{"formula": "fcc Cu", "case": "at a temperature of 300 K", "xc": "r2SCAN", "cubic forces at classical thermal displacements percent of harmonic": 19, "four phonon percent of heat carrying phonons scattering": 17, "tunnelling percent of conductivity": 1}
{"formula": "Ag2Ca2F7", "sg": "C2/m, #12", "xc": "r2SCAN", "mean Bader charge (Ag) [e]": 1.03, "mean Bader charge (Ca) [e]": 1.68, "mean Bader charge (F) [e]": -0.77}
{"formula": "HfW3N4", "sg": "Pm-3m", "xc": "r2SCAN", "formation energy [eV/atom]": -0.27}
{"formula": "interface of Ga0.6875Al0.3125P with Ga0.8125In0.1875P grown on GaP(001)", "xc": "HSE06+SOC", "electron barrier from the first layer into the second [eV]": 0.129, "hole barrier from the first layer into the second [eV]": -0.272, "computed first layer's gap [eV]": 2.22, "computed second layer's gap [eV]": 2.07}
{"formula": "SrFeIrO6", "sg": "P312", "xc": "r²SCAN+U and PBEsol+U", "electronic permittivity": 12.0, "ionic permittivity": 14.2, "refractive index": 3.46, "birefringence": 1.477, "reflectance below the gap": 0.304, "electronic polarisability [Å³ per formula unit]": 23.0}
{"formula": "Br6CuPu", "sg": "C2/m, #12", "xc": "r²SCAN+U+rVV10", "computed least direct gap [eV]": 0.76, "computed band gap with spin-orbit coupling [eV]": 0.54}
{"formula": "hexagonal RbMgF3", "sg": "P63/mmc", "case": "F vacancy, site 6h at 0.52 0.04 0.25", "xc": "DD-RSH-CAM", "remark": "further charges may be stable", "transition level above valence band (+1/0) [eV]": 10.36, "transition level below conduction band (+1/0) [eV]": 3.23, "transition level above valence band (0/-1) [eV]": 11.91, "transition level below conduction band (0/-1) [eV]": 1.69}
{"formula": "Te2Ti", "sg": "P63mc, #186", "case": "(0001) plane strained biaxially by +4.5%", "xc": "LDA (VWN)", "density of states within about 0.2 eV of the Fermi level [states/eV per atom]": 0.614}
{"formula": "AuZnZr2", "sg": "P4/mmm, #123", "xc": "HISS", "computed band gap [eV]": 0.00}
{"formula": "Br6NpY", "sg": "C2, #5", "xc": "r²SCAN+rVV10 shifted to the HSE06 gap", "refractive index at long wavelengths": 1.83, "electronic permittivity": 3.35, "refractive index at 589 nm": 1.87, "birefringence at long wavelengths": 0.060, "birefringence at 589 nm": 0.074, "Abbe number": 27}
{"formula": "O6SY2", "sg": "P212121, #19", "xc": "r2SCAN", "formation energy [eV/atom]": -2.61}
{"formula": "AgAuMg2 (110)", "sg": "Fm-3m, #225", "case": "slab thickness = 9.2 Å", "xc": "r²SCAN+SOC", "density of states within about 0.2 eV of the Fermi level [states/eV per atom]": 0.319}